DFT results

| formula | symmetry | theory | result |
|---|---|---|---|
| lanthanum aluminum germanide La2Al2Ge | Cmcm | MACE-MPA-0 (machine-learned potential) | conventional cell volume (Z = 4) 510.9 Å³ |
| Ge2Zn2SeTe3 | P3m1 | rev-vdW-DF2 | unit cell volume 257.8 Å³; number of atoms in the cell 8 |
| calcium aluminum hafnium oxide CaAl2HfO6 | P4/mmm | PBEsol | volume of the conventional unit cell 96.52 Å³; number of atoms in the cell 10 |
| cesium barium plutonium oxide CsBa2PuO5 | Immm | r2SCAN | cell volume V 359.8 Å³; number of atoms in the cell 18 |
| In3GaAs2Sb2 | Cm | r2SCAN | conventional cell volume 483.5 Å³; number of atoms in the cell 16 |
| Cd3Zn2SSe4 | R3m | vdW-DF3-opt1 | cell volume (hexagonal axes) 760.2 Å³; number of atoms in the cell 30 |
| magnesium vanadium bromide Mg2VBr6 | P-31m | r2SCAN+U+rVV10 | unit cell volume 235.9 Å³; number of atoms in the cell 9 |
| thulium silver germanide Tm2AgGe3 | P6/mmm | r2SCAN | conventional cell volume (12 atoms) 244.2 Å³ |
| iron molybdenum oxide FeMoO3 | P-1 | r2SCAN+U | cell volume 113.4 Å³; number of atoms in the cell 10 |
| thulium tantalum carbide Tm2Ta2C3 | C2/m | r2SCAN | conventional cell volume 209.2 Å³; number of atoms in the cell 14 |
| Ge3Si | P3m1 | PBEsol | unit cell volume 177.1 Å³; number of formula units Z 2; volume per atom 22.14 Å³ |
| barium strontium telluride BaSr3Te4 | P4/mmm | r2SCAN | unit cell volume 315.2 Å³; number of formula units Z 1; volume per atom 39.40 Å³ |